{"compound": "C₁₁H₁₀N₂O₄", "space_group": "P-1", "method": "r2SCAN", "r2SCAN Eg w/o SOC [eV]": 3.22}
{"compound": "F₂NbS₂", "space_group": "P-1", "method": "r2SCAN", "r2SCAN Eg w/o SOC [eV]": 1.78}